At the PBEsol level, hexagonal Li4Pd2GaAl in P-6m2, no. 187 shows a cell volume V of 125.4 Å³ and a number of formula units Z of 1. According to PBE+D3(BJ), orthorhombic TaInF5 in Immm, no. 71 has a cell volume V (14 atoms) of 282.1 Å³. At the PET-MAD-S 1.6 (machine-learned potential) level, zinc-blende InSb in F-43m, no. 216 shows a cell volume V of 279.8 Å³, a number of formula units Z of 4 and a volume per atom of 34.97 Å³. According to r2SCAN, tetragonal NiTaO4 in I-4m2, no. 119 (remark: doubtful: a missing or small moment may come from starting with too little spin, or none) has a cell volume V of 137.2 Å³ and a number of formula units Z of 2. According to r2SCAN, cubic MoZn12 in Im-3, no. 204 has a cell volume V (Z = 2) of 394.7 Å³. At the HSEsol level, hexagonal Mg3La3Zn2Al in P-62m, no. 189 shows a cell volume V (9 atoms) of 227.3 Å³. At the LDA level, trigonal Mg3Pd4In2 in P-3m1, no. 164 shows a cell volume V (Z = 1) of 145.0 Å³ and a volume per atom of 16.11 Å³. According to r2SCAN+D4, triclinic CH3SeCl3 in P-1, no. 2 has a cell volume V (16 atoms) of 287.8 Å³. According to PET-MAD-S 1.6 (machine-learned potential), Sc4As3S in Cmmm has a cell volume V (16 atoms) of 317.9 Å³. According to HSE06, tetragonal Ag16BiIn7B8S32 in I-4, no. 82 has a cell volume V of 2627 Å³, a number of atoms in the cell of 128 and a volume per atom of 20.52 Å³. At the r2SCAN level, rhombohedral Zr5C4N in R-3m, no. 166 shows a cell volume V (hexagonal axes, Z = 3) of 387.0 Å³. At the PBEsol level, monoclinic ZrSiO4 in P2, no. 3 shows a cell volume V of 340.1 Å³ and a number of formula units Z of 3. At the PET-OMat-S (machine-learned potential) level, trigonal CSi3Ge4 in P3m1, no. 156 shows a cell volume V (8 atoms) of 155.8 Å³. According to r2SCAN+rVV10, trigonal NaHgPaCl6 in P-31c, no. 163 has a cell volume V of 657.4 Å³, a number of formula units Z of 2 and a volume per atom of 36.52 Å³. At the PET-OMat-S (machine-learned potential) level, tetragonal SnSi2 in I4_1/amd, no. 141 shows a cell volume V (Z = 4) of 301.0 Å³ and a volume per atom of 25.08 Å³. According to r2SCAN, FeSi23O47F in P1 has a cell volume V of 921.6 Å³ and a number of atoms in the cell of 72.